1. Al2 As1 In2 P2 Sb1 (P1): r²SCAN unit-cell volume 204.8 Å³, number of formula units Z 1, volume per atom 25.60 Å³
2. Ba1 Hf3 Te3 Y2 (I4/mmm): r²SCAN unit cell volume (36 atoms) 1041 Å³
3. defect chalcopyrite zinc aluminum selenide: DFT-LDA cell volume 320.5 Å³, number of formula units Z 2
4. LuSc2Ge3 (Cmcm): r²SCAN cell volume (Z = 4) 473.0 Å³
5. Br6 Cu6 S10 W5 (Cm): r2SCAN+rVV10 cell volume V (Z = 2) 1120 Å³
6. Ag1 Hf1 Zn4 (P6/mmm): DFT-LDA unit-cell volume 90.12 Å³, number of formula units Z 1
7. Ge1 O2 Sn1 (P4mm): rVV10 unit cell volume 67.22 Å³, number of formula units Z 1
8. Sc5AlN6 (P2/m): GGA-PBEsol unit cell volume (Z = 1) 129.0 Å³, volume per atom 10.75 Å³
9. B2 Ru5 Ta3 (P4/mbm): r²SCAN volume of the conventional unit cell 264.2 Å³, number of atoms in the cell 20
10. Au1 Ba2 (P3̄m1): GGA-PBEsol unit cell volume 141.0 Å³, number of formula units Z 1, volume per atom 47.00 Å³
11. Al1 Ga4 Ni6 Tl1 (I4/mmm): r²SCAN unit cell volume (24 atoms) 303.3 Å³, volume per atom 12.64 Å³
12. Lu1 O8 Sc1 Ta2 (P2): GGA-PBEsol unit cell volume (Z = 1) 142.7 Å³
13. Be1 Mg2 O3 (Pmn2₁): r²SCAN cell volume V (Z = 8) 410.9 Å³
14. cubic cesium lead bromide: GGA-PBE unit cell volume 216.2 Å³, number of atoms in the cell 5
15. Ta2HfSiC4 (P3m1): HSE unit cell volume 107.9 Å³, number of atoms in the cell 8
16. Nb1 O8 Ti1 V2 (Pm): r²SCAN unit cell volume (Z = 1) 128.5 Å³, volume per atom 10.71 Å³
17. ZnWO2Cl4 (I-4m2): optB86b-vdW unit cell volume 354.4 Å³, number of formula units Z 2
18. TiFe6Ge4Si2 (P6/mmm): GGA-PBEsol (remark: doubtful) unit cell volume (Z = 1) 162.3 Å³, volume per atom 12.48 Å³
19. ScSbSeTe2 (R3m): PBE+D3(BJ) unit cell volume (hexagonal axes, Z = 3) 416.1 Å³
20. As1 Ge1 P1 Zn1 (Cc): HSE unit-cell volume 342.2 Å³, number of atoms in the cell 16
21. Hf5 N8 Sc2 Zr1 (I4/mmm): PET-OMat-S (machine-learned potential) unit-cell volume 372.8 Å³, number of atoms in the cell 32, volume per atom 11.65 Å³
22. InGa3Al2N4P2 (C2): r²SCAN conventional cell volume (24 atoms) 348.7 Å³
23. Bi1 Fe3 O6 (Pbcm): r2SCAN+U+rVV10 unit cell volume (Z = 4) 448.4 Å³
24. Heusler TiCu2In (Fm-3m): GGA-PBEsol unit cell volume (16 atoms) 234.4 Å³